1. monoclinic Ca₂ZnSbAs in P2₁/m: r²SCAN+rVV10 vibrational entropy (50 K) 26.5 J/(mol K), vibrational entropy (100 K) 74.0 J/(mol K), vibrational entropy (200 K) 145.0 J/(mol K), vibrational entropy (298 K) 191.5 J/(mol K), vibrational entropy (600 K) 276.5 J/(mol K), vibrational entropy (1000 K) 339.5 J/(mol K)
2. cubic cobalt fluoride CoF₂ in Pa3̄: r²SCAN+U vibrational entropy (50 K) 3.9 J/(mol K), vibrational entropy (100 K) 16.5 J/(mol K), vibrational entropy (200 K) 45.6 J/(mol K), vibrational entropy (298 K) 69.3 J/(mol K), vibrational entropy (600 K) 117.3 J/(mol K), vibrational entropy (1000 K) 154.5 J/(mol K); vs lab value: CoF2 (tetragonal, P42/mnm): standard entropy = 82 J/(mol K) (298 K)
3. monoclinic bismuth indium sulfide BiInS₃ in P2₁/m: r²SCAN+rVV10 vibrational entropy (50 K) 28.0 J/(mol K), vibrational entropy (100 K) 68.0 J/(mol K), vibrational entropy (200 K) 134.0 J/(mol K), vibrational entropy (298 K) 179.0 J/(mol K), vibrational entropy (600 K) 263.0 J/(mol K), vibrational entropy (1000 K) 326.0 J/(mol K)
4. AlSnSbO6 in P-31c: r2SCAN vibrational entropy (50 K) 4.5 J/(mol K), vibrational entropy (100 K) 22.5 J/(mol K), vibrational entropy (200 K) 75.6 J/(mol K), vibrational entropy (298 K) 129.6 J/(mol K), vibrational entropy (600 K) 256.5 J/(mol K), vibrational entropy (1000 K) 364.5 J/(mol K)
5. cubic intermetallic MnCu₃ in Pm3̄m: r2SCAN vibrational entropy (50 K) 10.0 J/(mol K), vibrational entropy (100 K) 40.8 J/(mol K), vibrational entropy (200 K) 94.8 J/(mol K), vibrational entropy (298 K) 131.2 J/(mol K), vibrational entropy (600 K) 198.8 J/(mol K), vibrational entropy (1000 K) 249.2 J/(mol K)
6. BaV3O8 in P21/m: r²SCAN+U vibrational entropy (50 K) 26 J/(mol K), vibrational entropy (100 K) 78 J/(mol K), vibrational entropy (200 K) 178 J/(mol K), vibrational entropy (298 K) 258 J/(mol K), vibrational entropy (600 K) 432 J/(mol K), vibrational entropy (1000 K) 576 J/(mol K)
7. rhombohedral KV(SO₄)₂ in R3̄: r²SCAN+U vibrational entropy (50 K) 20 J/(mol K), vibrational entropy (100 K) 65 J/(mol K), vibrational entropy (200 K) 149 J/(mol K), vibrational entropy (298 K) 218 J/(mol K), vibrational entropy (600 K) 378 J/(mol K), vibrational entropy (1000 K) 517 J/(mol K)
8. tetragonal yttrium iron silicide YFe₂Si₂ in I4/mmm: r2SCAN vibrational entropy (50 K) 6.0 J/(mol K), vibrational entropy (100 K) 31.0 J/(mol K), vibrational entropy (200 K) 85.0 J/(mol K), vibrational entropy (298 K) 126.5 J/(mol K), vibrational entropy (600 K) 208.0 J/(mol K), vibrational entropy (1000 K) 270.5 J/(mol K)
9. trigonal barium zirconium titanium oxide Ba₃Zr₂TiO₉ in P3̄m1: r2SCAN vibrational entropy (50 K) 26 J/(mol K), vibrational entropy (100 K) 98 J/(mol K), vibrational entropy (200 K) 243 J/(mol K), vibrational entropy (298 K) 357 J/(mol K), vibrational entropy (600 K) 592 J/(mol K), vibrational entropy (1000 K) 777 J/(mol K)
10. KErW2O8 in C2/c: r2SCAN vibrational entropy (50 K) 20 J/(mol K), vibrational entropy (100 K) 72 J/(mol K), vibrational entropy (200 K) 172 J/(mol K), vibrational entropy (298 K) 253 J/(mol K), vibrational entropy (600 K) 431 J/(mol K), vibrational entropy (1000 K) 575 J/(mol K)
11. monoclinic CaNiP₄O₁₂ in C2/c: r²SCAN+U vibrational entropy (50 K) 20 J/(mol K), vibrational entropy (100 K) 72 J/(mol K), vibrational entropy (200 K) 187 J/(mol K), vibrational entropy (298 K) 286 J/(mol K), vibrational entropy (600 K) 522 J/(mol K), vibrational entropy (1000 K) 727 J/(mol K)
12. cubic ZnIn₂S₄ in Fd3̄m: r2SCAN vibrational entropy (50 K) 23.8 J/(mol K), vibrational entropy (100 K) 70.7 J/(mol K), vibrational entropy (200 K) 156.1 J/(mol K), vibrational entropy (298 K) 217.7 J/(mol K), vibrational entropy (600 K) 333.9 J/(mol K), vibrational entropy (1000 K) 422.1 J/(mol K)